BiBr3 (C2/m) | r²SCAN+rVV10 | calculated lowest direct band-gap energy E_dir: 3.030 eV